First-principles data

r2SCAN gives In4NAs3 (Amm2) a unit-cell volume (16 atoms) of 397.2 Å³.